Crystal  Symmetry  System  Method  Formation energy at the VBM for charge state 0 [eV]  Formation energy at the VBM for charge state -1 [eV]
Cu2CdSnSe2S2  Fmm2  N replacing Se (N_Se), in the growth that favours it most  r²SCAN with HSE06 band edges  3.35  3.43